DFT results

Ba4Nb2WMoO12 (I4_1/amd, #141) by r2SCAN -> volumetric mass density 7.35 g/cm^3, energy relative to competing phases 53 meV/atom, E_coh per atom 6.33 eV atom⁻¹, total density of states (TDOS) at E_F 0.07 per eV per atom
La2Pd2Cu15 (R-3m, #166) by r2SCAN -> volumetric mass density 8.81 g/cm^3, energy relative to competing phases 31 meV/atom, E_coh per atom 4.09 eV atom⁻¹, total density of states (TDOS) at E_F 0.31 per eV per atom
Co2Pd2Au (C2/m, #12) by PBE -> volumetric mass density 12.26 g/cm^3, energy relative to competing phases 126 meV/atom, E_coh per atom 4.01 eV atom⁻¹, total density of states (TDOS) at E_F 0.93 per eV per atom
SrEu(CO3)2 (R3m, #160) by r2SCAN -> volumetric mass density 4.69 g/cm^3, energy relative to competing phases 32 meV/atom, E_coh per atom 6.02 eV atom⁻¹